Computed values

formula & symmetry & measured & theory & remark & result \\
\hline
magnesium molybdenum fluoride (MgMoF$_6$) & C2/m & - & r2SCAN+U+rVV10 & - & energy above the hull (EAH) 59 meV atom⁻¹; D$_{calc}$ 3.90 g/cm³ \\
sodium barium gold oxide (NaBa$_3$AuO$_6$) & R-3c & - & DFT (r2SCAN) & - & energy above the hull (EAH) 0.0 meV atom⁻¹; atomisation energy per atom 4.52 eV/atom; D$_{calc}$ 6.78 g/cm³; DFT+SOC formation energy -2.028 eV/atom \\
C$_{13}$H$_{14}$N$_2$O$_3$S & P-1 & - & r2SCAN+rVV10 & - & energy above the hull (EAH) 196 meV atom⁻¹; atomisation energy per atom 4.89 eV/atom; D$_{calc}$ 1.50 g/cm³ \\
potassium praseodymium holmium telluride (K$_3$Pr$_2$HoTe$_6$) & C2/m & - & r2SCAN+rVV10 & 4f levels left out & energy above the hull (EAH) 4 meV atom⁻¹; D$_{calc}$ 5.05 g/cm³; DFT+SOC formation energy -1.648 eV/atom \\
potassium sodium iron chloride (K$_3$NaFeCl$_6$) & C2/c & K3NaFeCl6 (rinneite, R-3c): density 2.347 g/cm³ & r2SCAN+U+rVV10 & - & energy above the hull (EAH) 0.0 meV atom⁻¹; D$_{calc}$ 2.43 g/cm³ \\
francium ruthenium oxide (Fr$_4$RuO$_4$) & I4/m & - & r2SCAN+rVV10 & - & energy above the hull (EAH) 0.0 meV atom⁻¹; D$_{calc}$ 7.67 g/cm³; DFT+SOC formation energy -1.356 eV/atom \\
rubidium thulium plutonium sulfide (Rb$_2$Tm$_2$PuS$_6$) & C2/m & - & r2SCAN+rVV10 & 4f levels left out & energy above the hull (EAH) 18 meV atom⁻¹; D$_{calc}$ 5.00 g/cm³; μ$_{net}$ without 4f moments 0.00 μB per formula unit \\
thallium lead plutonium oxide (Tl$_2$PbPu$_3$O$_{12}$) & C2 & - & DFT (r2SCAN) & - & energy above the hull (EAH) 109 meV atom⁻¹; atomisation energy per atom 4.88 eV/atom; D$_{calc}$ 8.41 g/cm³; DFT+SOC formation energy -2.105 eV/atom \\